Calculated properties

compound  symmetry  method  conventional cell volume (Z = 2) [Å³]
hexagonal intermetallic Np2Ir3In  P6_3/mmc, #194  r2SCAN  230.8